DFT results

| formula | space group | theory | result |
|---|---|---|---|
| CuHfPtSi2 | #119 | rev-vdW-DF2 | volume of the unit cell 151.6 Å³; number of formula units Z 2 |
| AsGaInSb | #156 | PBE | conventional cell volume (4 atoms) 120.2 Å³ |
| NiPd | #187 | MACE-MPA-0 (machine-learned potential) | cell volume 26.73 Å³; number of atoms in the cell 2 |
| CuRu2Ta | #119 | HSE06 | volume of the unit cell 111.9 Å³; number of formula units Z 2 |
| Zr3AlC2 MAX phase | P63/mmc | r2SCAN | volume of the conventional unit cell (Z = 2) 192.0 Å³ |
| HfZr2PdNiCuAl3 | Pm | PBEsol | unit-cell volume (Z = 1) 146.4 Å³; volume per atom 16.26 Å³ |
| SbTe5 | #10 | rev-vdW-DF2 | unit cell volume 191.9 Å³; number of atoms in the cell 6 |
| AsP3 | #8 | rVV10 | unit cell volume 171.8 Å³; number of formula units Z 2; volume per atom 21.48 Å³ |